Simulation summary

Calculations on Pd2Si3 (space group P63/mmc) (+2.4% uniaxial strain along [0001]) with PBEsol+DMFT yield a γ$_{el}$ of 3.485 mJ/(mol K²).
Calculations on Cu$_3$Ni$_2$Co$_2$ (space group Imm2) (-1.5% [001] uniaxial strain) with PBEsol+DMFT yield a γ$_{el}$ of 120.19 mJ/(mol K²).
Calculations on MnS$_2$ (space group Pa-3) with PBEsol+DMFT yield a γ$_{el}$ of 49.74 mJ/(mol K²).
With PBEsol+DMFT, we obtain for Heusler GaFe$_2$Ti (biaxially strained by +0.75% in the (001) plane) a γ$_{el}$ of 25.092 mJ/(mol K²).
With PBEsol+DMFT, we obtain for Zn$_2$Rh$_3$Ba (space group P6/mmm) a γ$_{el}$ of 12.708 mJ/(mol K²).
Calculations on NiLaCa$_2$Sr (space group P4/mmm) (biaxially strained by -2.25% in the (100) plane) with PBEsol+DMFT yield a γ$_{el}$ of 7.850 mJ/(mol K²).
Calculations on GaPdIr$_2$ (space group P4/mmm) (in the Ir$_2$NiGa lattice) with PBEsol+DMFT yield a γ$_{el}$ of 5.552 mJ/(mol K²).
With PBEsol+DMFT, we obtain for ZrMoS3Te (space group P3m1) a γ$_{el}$ of 5.304 mJ/(mol K²).